First-principles data

Compound & Space group & Theory & Remark & Result \\
\hline
Al6P2As3Sb & No. 25 & LAK & doubtful & m_e* 0.34 m_0 \\
Na4In3NpS8 & No. 166 & r2SCAN meta-GGA & - & absolute local spin moment on Np including SOC 3.35 Bohr magnetons; total spin moment M_spin with spin–orbit coupling (SOC) 3.71 μB per formula unit \\
CoFeF5 & No. 71 & r2SCAN+U & - & mean Co spin magnetic moment including the spin polarization it induces 3 Bohr magnetons; mean Fe spin magnetic moment including the spin polarization it induces 5 Bohr magnetons \\
Sr2Mn2CP2 & No. 12 & rev-vdW-DF2 & doubtful: it includes the strain energy of another functional's geometry & enthalpy of formation -0.7 eV per atom \\